Calculated properties

Formula, Functional, Remark, Result
R-3 ZnGeO3(0001) on R-3c Ga2O3(0001), r²SCAN+rVV10, -, work of separation per unit area 2.04 J/m2; shortest interatomic distance across the interface 2.14 Å; potential step due to the interface dipole -0.57 eV
Ni2Ge(100) deposited on HfTe5(010), r²SCAN+rVV10, -, work of separation per unit area 0.84 J/m2; shortest interatomic distance across the interface 2.42 Å; contact potential difference Φ(Ni2Ge) − Φ(HfTe5) 0.19 eV
HgCdTe2(001) [zincblende (100)] deposited on Ca4Bi2O(001), r²SCAN+rVV10, -, work of separation per unit area 0.650 J/m2; shortest interatomic distance across the interface 3.03 Å; potential step due to the interface dipole 0.916 eV
Fm-3m Ac(100) on I-4 ZnAl2Se4(100), r²SCAN+rVV10, this method failed a lab check: work of separation, work of separation per unit area 1.74 J/m2
Co2FeAl(110) deposited on Si(110), r²SCAN+rVV10, this method failed a lab check: work of separation, work of separation per unit area 3.74 J/m2
Cmcm Al2TiO5(010) on Pca21 HfO2(110), r²SCAN+rVV10, -, work of separation per unit area 1.91 J/m2; shortest interatomic distance across the interface 1.74 Å; potential step due to the interface dipole 2.00 eV
RbHoS2(10-14) deposited on InGaZnO4(11-20), r²SCAN+rVV10, -, work of separation per unit area 1.52 J/m2; shortest interatomic distance across the interface 2.21 Å; potential step due to the interface dipole -1.47 eV
"Pm-3m RuAl(100) on Fm-3m MgO(100), fit 2", r²SCAN+rVV10, this method failed a lab check: work of separation, work of separation per unit area 1.61 J/m2
Co2AlSi2(11-20) deposited on TiN(100), r²SCAN+rVV10, -, work of separation per unit area 1.74 J/m2; shortest interatomic distance across the interface 1.93 Å; contact potential difference Φ(Co2AlSi2) − Φ(TiN) 2.18 eV
Y2C3(100) deposited on Ru(10-10), r²SCAN+rVV10, -, work of separation per unit area 3.05 J/m2; shortest interatomic distance across the interface 2.07 Å; contact potential difference Φ(Y2C3) − Φ(Ru) -1.87 eV
Y2C(10-14) deposited on AlInAs2(001) [zincblende (100)], r²SCAN+rVV10, this method failed a lab check: work of separation, work of separation per unit area 1.60 J/m2
P-62m Yb3Si5(10-10) on P-3m1 Ge2As2Te5(0001), r²SCAN+rVV10, this method failed a lab check: work of separation, work of separation per unit area 0.898 J/m2